Computed values

Pt<sub>3</sub>S<sub>2</sub>Se<sub>4</sub> (C2/m, monoclinic)
functional: rev-vdW-DF2
unit cell volume: 362.0 Å³
number of formula units Z: 2

CoSBr (Pmmn)
functional: rev-vdW-DF2
unit cell volume: 116.8 Å³
number of formula units Z: 2